Calculated properties

Q: What does r2SCAN+rVV10 give for BaAgAs [P63/mmc] (at 300 K)?
A: The cubic-to-harmonic force ratio in percent at classical thermal displacements is 21, the percentage contribution of four-phonon processes to the scattering of heat-carrying phonons is 11 and the percentage of lattice thermal conductivity from wave-like tunnelling is 3.

Task: estimate the r2SCAN result for MgCdSe2 [P-4m2].
Answer: slope of E_g(T) at 300 K from lattice expansion alone -0.03 meV/K, zero-point lattice expansion (ZPLE) contribution to the band gap ZPR -14 meV and ΔE_g(300 K) from thermal expansion (incl. zero-point) -15 meV

Task: estimate the HSE06 + spin-orbit coupling result for valence-band holes in SnGe3Te4 [Pmn21].
Answer: max. power factor/τ (T = 300 K) 21 ×10¹⁰ W/(m K² s), max. power factor/τ (T = 600 K) 60 ×10¹⁰ W/(m K² s) and max. power factor/τ (T = 900 K) 92 ×10¹⁰ W/(m K² s)

Task: estimate the AM05 result for Al4N3P [Cm].
Answer: electron effective mass 0.27 m_0